Within PBE, PdPt2Ni (space group Pmmm) (remark: another spin order may be lower) is found to have a total magnetic moment per formula unit of 1.73 μB.